formula	symmetry	theory	result
In2SeS	P-3m1	PBE+D3(BJ)	cell volume V 223.1 Å³; number of formula units Z 2; volume per atom 27.88 Å³
O16SnTl3V4	Pmm2	r2SCAN meta-GGA	volume of the unit cell (Z = 1) 307.9 Å³; volume per atom 12.83 Å³
Ge3N8SiSn2	Cm	PET-OMAD-S (machine-learned potential)	conventional cell volume 300.8 Å³; number of formula units Z 2
In4LiTm3	Im-3m	r2SCAN meta-GGA	unit cell volume 390.4 Å³; number of formula units Z 2
CSi3	P3m1	CHGNet 0.3.0 (machine-learned potential)	conventional cell volume (4 atoms) 56.41 Å³
F6KLiTi	Cmcm	r2SCAN+U	unit cell volume (36 atoms) 501.5 Å³
Ca2TiPbO6	P4/mmm	DFT (PBE)	unit cell volume (10 atoms) 137.1 Å³
CaO16Zn7	R-3	r2SCANh	unit cell volume (hexagonal axes, Z = 3) 716.4 Å³
Cu2Sc2Se2TeS	P1	DFT (PBEsol)	conventional cell volume 162.1 Å³; number of atoms in the cell 8
SeTeW	P6_3mc	CHGNet 0.3.0+D3(BJ) (machine-learned potential)	unit cell volume (Z = 2) 133.4 Å³; volume per atom 22.24 Å³
CuRu6Ta5	Immm	PET-OMat-S (machine-learned potential)	volume of the conventional unit cell 371.7 Å³; number of formula units Z 2
AsBrPo	P3m1	r2SCAN+rVV10	cell volume V 87.65 Å³; number of atoms in the cell 3